Calculated properties

## InPdLa in #189
r2SCAN results
conventional cell volume (Z = 3): 218.1 Å³

## PbSn3Te4 in Cmmm
LDA results
conventional cell volume: 495.1 Å³
number of atoms in the cell: 16